{"compound": "orthorhombic CaAu₂GeSe₄", "space_group": "I222", "system": "electrons in the conduction band", "method": "HSE06 + SOC", "Seebeck coefficient S at T = 300 K and doping concentration 1e+18 cm⁻³ [uV/K]": -391, "Seebeck coefficient S at T = 300 K and doping concentration 1e+19 cm⁻³ [uV/K]": -211, "Seebeck coefficient S at T = 300 K and doping concentration 1e+20 cm⁻³ [uV/K]": -82, "Seebeck coefficient S at T = 300 K and doping concentration 1e+21 cm⁻³ [uV/K]": -30}
{"compound": "tetragonal CaGeN₂", "space_group": "I4̄2d", "system": "electrons in the conduction band", "method": "r²SCAN + SOC", "Seebeck coefficient S at T = 300 K and doping concentration 1e+18 cm⁻³ [uV/K]": -348, "Seebeck coefficient S at T = 300 K and doping concentration 1e+19 cm⁻³ [uV/K]": -164, "Seebeck coefficient S at T = 300 K and doping concentration 1e+20 cm⁻³ [uV/K]": -46}
{"compound": "orthorhombic Ca₃Te₂Se", "space_group": "Immm", "system": "free holes", "method": "r²SCAN + SOC", "Seebeck coefficient S at T = 300 K and doping concentration 1e+18 cm⁻³ [uV/K]": 385, "Seebeck coefficient S at T = 300 K and doping concentration 1e+19 cm⁻³ [uV/K]": 201, "Seebeck coefficient S at T = 300 K and doping concentration 1e+20 cm⁻³ [uV/K]": 85, "Seebeck coefficient S at T = 300 K and doping concentration 1e+21 cm⁻³ [uV/K]": 27}
{"compound": "tetragonal Zr₂FePdBi₂", "space_group": "I4̄2d", "system": "free holes", "method": "r²SCAN + SOC", "remark": "The undoped crystal's own electrons and holes change the coefficient by 10 μV/K or more up to 10¹⁸ per cm³ at 600 K and up to 10¹⁹ at 900 K, and the second set's often at heavier doping and lower temperature too. Those values, of which some even have their sign reversed, hang on the gap, and on giving electrons and holes the same relaxation time. HSE06 gives these bands a gap of 1.00 eV", "Seebeck coefficient S at T = 300 K and doping concentration 1e+18 cm⁻³ [uV/K]": 694, "Seebeck coefficient S at T = 300 K and doping concentration 1e+19 cm⁻³ [uV/K]": 496, "Seebeck coefficient S at T = 300 K and doping concentration 1e+20 cm⁻³ [uV/K]": 301, "Seebeck coefficient S at T = 300 K and doping concentration 1e+21 cm⁻³ [uV/K]": 128}
{"compound": "orthorhombic Cd₃BeO₄", "space_group": "Pmn2₁", "system": "free holes", "method": "HSE06 + SOC", "Seebeck coefficient S at T = 300 K and doping concentration 1e+18 cm⁻³ [uV/K]": 556, "Seebeck coefficient S at T = 300 K and doping concentration 1e+19 cm⁻³ [uV/K]": 361, "Seebeck coefficient S at T = 300 K and doping concentration 1e+20 cm⁻³ [uV/K]": 191, "Seebeck coefficient S at T = 300 K and doping concentration 1e+21 cm⁻³ [uV/K]": 111}
{"compound": "orthorhombic MgZnSnO₄", "space_group": "Imma", "system": "electrons in the conduction band", "method": "HSE06 + SOC", "Seebeck coefficient S at T = 300 K and doping concentration 1e+18 cm⁻³ [uV/K]": -334, "Seebeck coefficient S at T = 300 K and doping concentration 1e+19 cm⁻³ [uV/K]": -152, "Seebeck coefficient S at T = 300 K and doping concentration 1e+20 cm⁻³ [uV/K]": -42}
{"compound": "orthorhombic disilver sulfide (Ag₂S)", "space_group": "Cmcm", "system": "free holes", "method": "HSE06 + SOC", "Seebeck coefficient S at T = 300 K and doping concentration 1e+18 cm⁻³ [uV/K]": 625, "Seebeck coefficient S at T = 300 K and doping concentration 1e+19 cm⁻³ [uV/K]": 428, "Seebeck coefficient S at T = 300 K and doping concentration 1e+20 cm⁻³ [uV/K]": 235, "Seebeck coefficient S at T = 300 K and doping concentration 1e+21 cm⁻³ [uV/K]": 85}
{"compound": "monoclinic LuBiO₄", "space_group": "P2/c", "system": "free holes", "method": "r²SCAN + SOC", "remark": "The undoped crystal's own electrons and holes change the coefficient by 10 μV/K or more up to 10¹⁹ per cm³ at 900 K, and the second set's often at heavier doping and lower temperature too. Those values, of which some even have their sign reversed, hang on the gap, and on giving electrons and holes the same relaxation time. r2SCAN usually makes a gap too narrow. HSE06 gives these bands a gap of 2.06 eV", "Seebeck coefficient S at T = 300 K and doping concentration 1e+18 cm⁻³ [uV/K]": 705, "Seebeck coefficient S at T = 300 K and doping concentration 1e+19 cm⁻³ [uV/K]": 507, "Seebeck coefficient S at T = 300 K and doping concentration 1e+20 cm⁻³ [uV/K]": 312, "Seebeck coefficient S at T = 300 K and doping concentration 1e+21 cm⁻³ [uV/K]": 136}
{"compound": "tetragonal ordered BeTe₀.₅S₀.₅", "space_group": "I4̄2d", "system": "electrons in the conduction band", "method": "HSE06 + SOC", "Seebeck coefficient S at T = 300 K and doping concentration 1e+18 cm⁻³ [uV/K]": -443, "Seebeck coefficient S at T = 300 K and doping concentration 1e+19 cm⁻³ [uV/K]": -256, "Seebeck coefficient S at T = 300 K and doping concentration 1e+20 cm⁻³ [uV/K]": -103, "Seebeck coefficient S at T = 300 K and doping concentration 1e+21 cm⁻³ [uV/K]": -25}
{"compound": "monoclinic Ag₂HgSiSe₂S₂", "space_group": "C2", "system": "electrons in the conduction band", "method": "r²SCAN + SOC", "remark": "The undoped crystal's own electrons and holes change the coefficient by 10 μV/K or more up to 10¹⁸ per cm³ at 900 K, and the second set's often at heavier doping and lower temperature too. Those values hang on the gap, and on giving electrons and holes the same relaxation time. r2SCAN usually makes a gap too narrow. HSE06 gives these bands a gap of 1.25 eV", "Seebeck coefficient S at T = 300 K and doping concentration 1e+18 cm⁻³ [uV/K]": -269, "Seebeck coefficient S at T = 300 K and doping concentration 1e+19 cm⁻³ [uV/K]": -106, "Seebeck coefficient S at T = 300 K and doping concentration 1e+20 cm⁻³ [uV/K]": -31}
{"compound": "omeiite (OsAs2)", "space_group": "Pnnm", "system": "electrons", "method": "HSE06 + SOC", "Seebeck coefficient S at T = 300 K and doping concentration 1e+18 cm⁻³ [uV/K]": -530, "Seebeck coefficient S at T = 300 K and doping concentration 1e+19 cm⁻³ [uV/K]": -334, "Seebeck coefficient S at T = 300 K and doping concentration 1e+20 cm⁻³ [uV/K]": -154, "Seebeck coefficient S at T = 300 K and doping concentration 1e+21 cm⁻³ [uV/K]": -62}
{"compound": "Na2ZnGeO4", "space_group": "Pc", "system": "holes", "method": "r²SCAN + SOC", "remark": "The holes are so heavy that they may hop rather than move in bands, which the calculation assumes", "Seebeck coefficient S at T = 300 K and doping concentration 1e+18 cm⁻³ [uV/K]": 769, "Seebeck coefficient S at T = 300 K and doping concentration 1e+19 cm⁻³ [uV/K]": 570, "Seebeck coefficient S at T = 300 K and doping concentration 1e+20 cm⁻³ [uV/K]": 373, "Seebeck coefficient S at T = 300 K and doping concentration 1e+21 cm⁻³ [uV/K]": 181}